Simulation summary

| Compound | Space group | Functional | Result |
|---|---|---|---|
| Na5ReO6 | C2/m | DFT-r2SCAN | minimum rhenium–oxygen bond distance d_min 1.88 Å; minimum sodium–oxygen bond distance d_min 2.28 Å |
| Ca2YPaN4 | P2/m | DFT-r2SCAN | minimum protactinium–nitrogen bond distance d_min 2.27 Å; minimum yttrium–nitrogen bond distance d_min 2.41 Å; minimum calcium–nitrogen bond distance d_min 2.51 Å |
| Rb3Bi5Cu2S10 | Pnnm | r2SCAN+rVV10 | minimum copper–sulfur bond distance d_min 2.32 Å; minimum bismuth–sulfur bond distance d_min 2.67 Å; minimum rubidium–sulfur bond distance d_min 3.23 Å |
| CsNp2O7 | P2/m | DFT-r2SCAN | minimum neptunium–oxygen bond distance d_min 1.80 Å; minimum cesium–oxygen bond distance d_min 3.15 Å |